| Compound | Space group | Case | Functional | Result | experimental value |
|---|---|---|---|---|---|
| RbCl | R-3m, rhombohedral | - | GW (G0W0@PBE) | calculated Eg 7.67 eV | RbCl (rocksalt, Fm-3m): band gap 8.2 eV (80 K, direct, Γ15(3/2)-Γ1 interband threshold, optical absorption) |
| BaPdH3 | Pm-3m, cubic | - | DFT (r2SCAN) | ρ_calc 6.54 g/cm3; energy above the lowest-energy combination of other phases 21 meV per atom; cohesion energy 3.17 eV per atom; DOS(EF) 0.15 per eV per atom | - |
| AuAgLi2 | Fm-3m, cubic | same cell size and shape as AuAgZn2 | DFT-PBEsol | calculated Eg 0.00 eV | - |
| GeBi2Te4 | R-3m, rhombohedral | sheet, 1L | rev-vdW-DF2 | cleavage energy 0.33 J/m^2 | - |
| cubic K2SnCl6 | - | - | r²SCAN+rVV10 | net spin moment 0.00 μ_B/atom | - |
| D022 NbPd3 | - | shear strain of +2.4% between the [001] and [110] directions | DFT-PBEsol | room-temperature resistivity 12.7 μΩ cm | - |
| InAuO | Cmme, orthorhombic | - | hybrid DFT (HSE06) | calculated Eg 0.00 eV | - |
| rock salt LiF | - | +1% equibiaxial strain in (111) | PBEsol+D3(BJ) | calculated Eg 8.90 eV | unstrained LiF (NaCl structure, Fm-3m): band gap 13.6 eV |